Calculated properties

Calculations on Nb2MoZn (space group P4/mmm) with HSEsol yield a min. optical phonon freq. at Γ (imag. as negative) of 140.6 cm^-1.
Calculations on CuCoGaO4 (space group Imma) with r2SCAN+U yield a crystal density of 5.94 g/cm^3.
With GW (G0W0@r2SCAN), we obtain for rock-salt InN (space group Fm-3m) a computed VBM–CBM gap of 0.87 eV. Experimentally, InN (wurtzite, P63mc) has a band gap of 0.69 eV (298 K).
Calculations on TiRh4 (space group I4/m) with r²SCAN yield a perceptual lightness L* of 88, an a* of 1, a CIELAB b* of -1 and a chroma (C*ab) of 1.
Calculations on MgNb4VO12 (space group P1) with r2SCAN+U yield a volume of 12.3 Å³/atom.
With r2SCAN+U, we obtain for CsIn2PuBr6 (space group P1) an average Bader volume per Cs atom of 40.7 Å^3, an average Bader volume per In atom of 34.5 Å^3, an average Bader volume per Pu atom of 22.0 Å^3 and an average Bader volume per Br atom of 42.7 Å^3.
With r2SCAN+rVV10 with HSE06 band edges, we obtain for a copper antisite on the lithium site (Cu_Li) in NaLi2CuBr4 (space group I-42m) (host decomposition products as atomic reservoirs) a defect formation energy with EF halfway between the VBM and CBM of 0.11 eV.
Calculations on Li3Al2 (space group R-3m) with RPBE yield an E_form of -0.18 eV/atom.
With an optimally tuned hybrid (PBE-based), we obtain for K2ZnGeTe4 (space group I-42m) a tuned amount of Fock exchange in the short range of 33.6 % and a spatial spread of the Wannier orbital on which the hybrid functional is tuned of 2.90 Å².
With r2SCAN+U, we obtain for SrCrF4 (space group C2/c) a CBM effective mass of 14.00 m₀.
Calculations on EuAlTaO5 (space group C2/c) with r²SCAN yield an energy above the convex hull of 11 meV atom⁻¹, an E_coh per atom of 6.79 eV/atom, a crystal density of 6.92 g/cm^3 and an energy of formation including the spin-orbit interaction of -3.296 eV/atom.
Calculations on hole transport in MgZn2O3 (space group P-3m1) with HSE06 with spin–orbit coupling yield a thermopower S with 1e+18 carriers/cm³ at 600 K of 847 μV K⁻¹, a thermopower S with 1e+19 carriers/cm³ at 600 K of 649 μV K⁻¹, a thermopower S with 1e+20 carriers/cm³ at 600 K of 452 μV K⁻¹ and a thermopower S with 1e+21 carriers/cm³ at 600 K of 267 μV K⁻¹.